Simulation summary

r2SCAN+U predicts that Sr2MnAsO6 (I4/m) has a magnetic moment of 0.40 μB/atom.

r²SCAN predicts that Ca2Ag3Al5 (P-4m2) has a silver 4d occupation number per atom of 9.8, an occupied Ag 4d band centre relative to E_F of -5.27 eV, an aluminum 3p occupation number per atom of 2.5 and an occupied Al 3p band centre relative to E_F of -3.01 eV.

PET-OMat-S (machine-learned potential) gives HfZrAu8 (P4/m) a mean atomic volume of 18.2 Å3/atom.

r²SCAN gives KPt2F11 (Ibam) an energy above the convex hull of 16 meV/atom, a cohesive energy of 3.21 eV atom⁻¹, a calculated density of 4.42 g/cm³ and a SOC-corrected formation energy of -1.691 eV atom⁻¹.

r2SCAN+rVV10 gives Li(110)/PtSi(011) (MnP type) (remark: this method failed its lab check) a work of separation of 2.38 J m⁻², a W_adh (upper limit 2 × metal surface energy) of 1.10 J m⁻² and a contact angle θ of 0 °.

rSCAN gives Cs2HgTe (Fm-3m) (remark: doubtful: it includes the strain energy of another functional's geometry) a formation energy per atom of -0.88 eV atom⁻¹.

r²SCAN predicts that IrSn4 (I41/acd) has a formation energy per atom of -0.15 eV atom⁻¹.

r²SCAN gives Ni4Ir2GaSi (P-4m2) a Re(ε) at 633 nm of -4.1 and an imaginary part of the dielectric constant at a wavelength of 633 nm of 28.

HSE gives Hg2PdCu3 (P-3m1) a lowest zone-center optical phonon frequency (negative if imaginary) of 54.85 cm⁻¹.

r²SCAN gives NaCl-type ErP a ⟨V_Bader⟩(Er) of 15.3 Å³ and a ⟨V_Bader⟩(P) of 28.7 Å³.

r2SCAN+U gives VF2 (P42/mnm) a bulk modulus B_0 of 106 GPa.

Measurements on PrPt (Cmcm) find a formation enthalpy of -206.9 kJ/mol (298 K, high temperature calorimetry). GGA-PBE gives PrPt (Pnma) a formation energy per atom of -1.11 eV atom⁻¹.

r²SCAN predicts that MgZnAl6 (Amm2) has a wavelength of the reflectance dip of 700 nm and a reflectance R(λ_dip) of 81 %.

HSE gives Ra3Cr2H12 (P-3m1) a theoretical band-gap energy of 4.46 eV.

HSE06+SOC predicts that electron carriers in MgInAlF6 (P312) has a thermopower S with 1e+18 carriers/cm³ at 300 K of -583 μV/K, a thermopower S with 1e+19 carriers/cm³ at 300 K of -385 μV/K, a thermopower S with 1e+20 carriers/cm³ at 300 K of -197 μV/K and a thermopower S with 1e+21 carriers/cm³ at 300 K of -61 μV/K.

HSE predicts that AgAuGa2O4 (P-6m2) has a theoretical band-gap energy of 0.82 eV.

HSE predicts that H in an interstitial position (H_i) in TiSnO4 (I41md) (remark: further charges may be stable) has a transition level ε(+/0) measured from the VBM of 3.17 eV and a donor ionization energy (+/0) of 0.27 eV.

r²SCAN gives NdAu2Si2 (I4/mmm) an ε″ (interband, 3 eV) of 18 and an ε″ (interband, 5 eV) of 6.6.

HSE predicts that a (100) film of SrCa2Zn2 (about 9 Å thick (on the ordered crystal's own axes), with Mg for the outermost Ca) has a theoretical band-gap energy of 0.00 eV.

DFT-LDA predicts that RbYO2 (R-3m) (+3.38% shear strain between [11-20] and [1-100]) has a theoretical smallest direct gap of 3.462 eV.

MACE-MPA-0 (machine-learned potential) gives BaCo4InO7 (F-43m) a mean atomic volume of 13.8 Å3/atom.

HSE predicts that SrRhF6 (Fm-3m) has a theoretical band-gap energy of 2.34 eV.

r2SCAN+U gives YCu3Ni4O12 (Im-3) a N(E_F) of 0.17 per eV per atom.

r²SCAN predicts that Na4Y3MnS8 (R-3m) has a magnetic moment of 0.25 μB/atom.